1. Al₂CaCu₂ in I4/mmm, No. 139: DFT-PBEsol conventional cell volume (Z = 2) 174.1 Å³, volume per atom 17.41 Å³
2. BiRbTl₂ in Fm-3m, No. 225: DFT (LDA) conventional cell volume 508.2 Å³, number of atoms in the cell 16
3. ClNNb in Pmn2₁, No. 31: r2SCAN+D3(BJ) conventional cell volume (Z = 2) 111.3 Å³, volume per atom 18.55 Å³
4. Br₆PoRu in P-1, No. 2: r2SCAN+rVV10 conventional cell volume (Z = 2) 492.6 Å³
5. AlI₃ in C2/m, No. 12: DFT-r2SCAN conventional cell volume (16 atoms) 738.9 Å³
6. baddeleyite-type NOTa: r2SCANh conventional cell volume (12 atoms) 127.2 Å³, volume per atom 10.60 Å³
7. AlTiN in I41md: DFT-r2SCAN conventional cell volume 141.8 Å³, number of formula units Z 4, volume per atom 11.82 Å³
8. F₁₀HgIn₂Zn in P-1, No. 2: DFT-HSE06 conventional cell volume (14 atoms) 213.9 Å³
9. Se₃W in Pm-3m, No. 221: DFT-HSE06 conventional cell volume 117.1 Å³, number of atoms in the cell 4
10. MgNiZr in P-62m, No. 189: DFT-PBEsol conventional cell volume 151.7 Å³, number of formula units Z 3
11. CNTi₃V in Imm2, No. 44: MS-PBEl conventional cell volume 150.4 Å³, number of atoms in the cell 12, volume per atom 12.53 Å³
12. Cr₂N₃Ta₄ in C2/m, No. 12: DFT-PBEsol conventional cell volume (18 atoms) 215.0 Å³, volume per atom 11.94 Å³
13. Li₃LuO₃ in P2₁/c, No. 14: HSEsol conventional cell volume (Z = 4) 275.8 Å³
14. HgInLi₂ in Fm-3m, No. 225: DFT-r2SCAN conventional cell volume (16 atoms) 292.2 Å³, volume per atom 18.26 Å³
15. spinel Al₂CdO₄ in Fd-3m, No. 227: r2SCANh conventional cell volume 582.4 Å³, number of atoms in the cell 56, volume per atom 10.40 Å³
16. Bi₅Ga₂O₂Sc in I4/mmm, No. 139: DFT-r2SCAN conventional cell volume (Z = 2) 481.8 Å³